Computed values

formula	symmetry	method	result
NiY$_6$Sb$_2$	P$\bar{6}$2m	r2SCAN+rVV10	saturation magnetization 0.21 T; spin polarization at the Fermi level 30 %
U$_3$AgCs$_2$S$_8$	Cm	r2SCAN+rVV10	saturation magnetization 0.13 T; spin polarization at the Fermi level 100 %
AmCsCl$_3$	P4/mbm	r2SCAN+rVV10	saturation magnetization 0.48 T
AuSrBa$_2$	Cmcm	r2SCAN	saturation magnetization 0.022 T; spin polarization at the Fermi level 26 %